When cubic tungsten (Fm-3m) is calculated with PBEsol, the unit-cell volume (4 atoms) is 63.90 Å³. We ran PBEsol on Cu3Au-type Pt3Ge and found that its unit-cell volume (Z = 1) is 59.99 Å³. When triclinic Al2Ni2BaO7 (P-1) is calculated with PBE+U, the unit-cell volume is 351.4 Å³, the number of formula units Z is 2 and the volume per atom is 14.64 Å³. We ran r2SCAN+D3(BJ) on InAlTeS2 (Cm) and found that its unit-cell volume (Z = 4) is 526.9 Å³ and its volume per atom is 26.35 Å³.